Simulation summary

[hybrid DFT (HSE06)] Lu2S2Se [Immm]: unit cell volume (10 atoms) = 260.3 Å³
[GAM] Al2ZnNi3 [P4/mmm]: cell volume V (6 atoms) = 72.90 Å³
[PET-OMat-S+D3(BJ) (machine-learned potential)] Ga3AlS6 [Cm]: unit-cell volume = 377.3 Å³, number of formula units Z = 2
[DFT (PBEsol)] ZnCu2Pt6 [Fmmm]: unit cell volume (Z = 4) = 503.7 Å³